r2SCAN meta-GGA predicts that AuMg4Ba in Pmma, No. 51 has a nearest neighbours (Mg–Au) of 2.69 Å and a nearest neighbours (Ba–Au) of 3.36 Å.
r2SCAN meta-GGA gives InPt9Pd2 in P4/mmm, No. 123 a nearest neighbours (Pd–Pt) of 2.77 Å, a nearest neighbours (Pt–Pt) of 2.78 Å and a nearest neighbours (Pt–In) of 2.80 Å.
r2SCAN meta-GGA gives K3TcO5 in P3121 a nearest neighbours (Tc–O) of 1.78 Å and a nearest neighbours (K–O) of 2.62 Å.
r2SCAN meta-GGA predicts that Rh5Mg2GeP2 in P4/mbm, No. 127 has a nearest neighbours (Rh–P) of 2.32 Å, a nearest neighbours (Mg–P) of 2.61 Å and a nearest neighbours (Rh–Ge) of 2.64 Å.
r2SCAN meta-GGA predicts that SrB6 in Pm-3m, No. 221 has a nearest neighbours (B–B) of 1.70 Å and a nearest neighbours (Sr–B) of 3.08 Å.
r2SCAN meta-GGA gives CrNaRb2H6 in Fm-3m, No. 225 a nearest neighbours (Cr–H) of 1.77 Å, a nearest neighbours (Na–H) of 2.41 Å and a nearest neighbours (Rb–H) of 2.97 Å.
r2SCAN meta-GGA gives In5ZnCa2 in I4/mmm, No. 139 a nearest neighbours (Ca–In) of 3.26 Å, a nearest neighbours (Ca–Zn) of 3.26 Å and a nearest neighbours (In–In) of 3.26 Å.
r2SCAN meta-GGA gives Al3NbZr4 in I4/mcm, No. 140 a nearest neighbours (Al–Al) of 2.66 Å, a nearest neighbours (Nb–Nb) of 2.66 Å, a nearest neighbours (Nb–Al) of 2.79 Å and a nearest neighbours (Zr–Al) of 2.91 Å.